First-principles data

With r²SCAN with HSE06 band edges, we obtain for Al on Sn's site in CdSnF6 (R-3) (remark: further charges may be stable) a transition level above valence band (0/-1) of 3.07 eV and a transition level below conduction band (0/-1) of 3.18 eV.
Calculations on CdTlAs3O6 (R3) with DFT-r2SCAN yield a volume of 19.7 Å³ per atom.
Calculations on NaCN (Pnma) with DFT-r2SCAN yield a volume of 26.4 Å³ per atom.
With DFT-r2SCAN, we obtain for orthorhombic Ca₂Si a highest mode slope of 8.1 cm-1/GPa, a highest mode Gruneisen parameter of 1.14, a least Gruneisen parameter of modes from 50 cm-1 of -0.1 and a bulk modulus of 38 GPa.
With DFT-r2SCAN, we obtain for AgLa₇ (Fm3̄m, cubic) an energy of formation of 0.01 eV per atom.
With DFT-PBEsol, we obtain for γ-MnS (P63mc) (at 3 GPa) (remark: not the ground state) a density of states within about 0.2 eV of the Fermi level of 0.697 states/eV per atom, a mean Fermi velocity of 2.253 10⁵ m/s, a spin polarisation near the Fermi level of -40.06 %, a largest spin moment on one atom of 4.110 μB, a magnetocrystalline anisotropy (positive for an easy axis) of -0.007 meV/atom and a magnetocrystalline anisotropy per volume (positive for an easy axis) of -0.056 MJ/m³. Experiment gives MnS (wurtzite, P63mc) at ambient pressure an ordered moment of 5 μB (for Mn).
Calculations on Sn₂CdMgRb₄ (C2/m, monoclinic) with DFT-r2SCAN yield a mean Bader charge (Rb) of 0.70 e, a mean Bader charge (Mg) of 1.10 e, a mean Bader charge (Cd) of -0.46 e and a mean Bader charge (Sn) of -1.72 e.
Calculations on Li substituting for Si in 2H-SiC (P63mc) (1 in 36) with DFT-r2SCAN yield a lattice constant a of 3.083 Å, a lattice constant c of 5.058 Å, a mean distance from the doped site to its 4 nearest neighbours of 2.093 Å and a change in volume per atom of 0.690 %.
With r²SCAN+U, we obtain for Mo₂GaInO₈ (P3̄m1, trigonal) an energy above hull of 178 meV/atom and a density of 4.19 g/cm³.
With DFT-r2SCAN, we obtain for AlAg₄Ba (P6̄m2, hexagonal) (remark: metallic, and in good metals electrons carry most of the heat) a bulk over shear modulus of 3.15, a longitudinal sound speed of 3.52 km/s, a transverse sound speed of 1.67 km/s, a mean sound speed of 1.87 km/s, a Debye temperature of 198 K and a minimum lattice thermal conductivity of 0.48 W/(m K).
Calculations on In₄MgLi₃ (P4̄m2, tetragonal) with PET-OMAD-S (machine-learned potential) (remark: without LO-TO splitting) yield a top optical phonon of 316 cm⁻¹.
Calculations on La₂SiO₅ (C2/c, monoclinic) with DFT-r2SCAN yield a hole mass (along a) of 2.8 m_e, a hole mass (along b) of 12 m_e and a hole mass (normal to the ab plane) of 13 m_e.
With DFT-PBEsol, we obtain for GaNiBa (P6₃/mmc, hexagonal) a lowest optical phonon at the zone centre (negative if imaginary) of 41.27 cm⁻¹.
With DFT-r2SCAN, we obtain for BaSn2F6 (C2/c) a mean Bader basin volume (Ba) of 24.8 Å³, a mean Bader basin volume (Sn) of 22.0 Å³ and a mean Bader basin volume (F) of 14.5 Å³.
Calculations on InTi₃C₂ MAX phase with DFT-r2SCAN yield a mean Bader charge (Ti) of 1.59 e, a mean Bader charge (In) of -0.81 e and a mean Bader charge (C) of -1.99 e.
Calculations on the (001) surface of AgIn5S8 (Pmma) with DFT-r2SCAN yield a surface energy of 0.45 J/m².